Calculated properties

1. NbV$_4$In (F-43m), neutral antisite niobium on the indium sublattice (Nb$_\text{In}$), 24-atom cell: LDA density of states within about 0.4 eV of the Fermi level 1.199 states/eV per atom
2. Ca$_2$Pt$_6$GaB (R-3m): r2SCAN states at the Fermi level 0.38 per eV per atom
3. Mo(110) on LiF(001) (rock salt structure): r²SCAN+rVV10 with HSE06 band edges electron barrier 5.81 eV
4. SrZn(OH)4·H2O (P-1), electrons: r²SCAN+SOC highest power factor over relaxation time (300 K) 2.8 ×10¹⁰ W/(m K² s), highest power factor over relaxation time (600 K) 7.9 ×10¹⁰ W/(m K² s), highest power factor over relaxation time (900 K) 14 ×10¹⁰ W/(m K² s)